Computed values

PBE0@PBE run on B3 beryllium telluride finished: calculated smallest direct gap = 5.120 eV [lab value: smallest direct gap = 4.1 eV (zinc blende, 300 K, optical reflection)]
GLLB-SC run on Mo2 S4 Se2 W1 in Cm, No. 8 finished: calculated smallest direct gap = 1.796 eV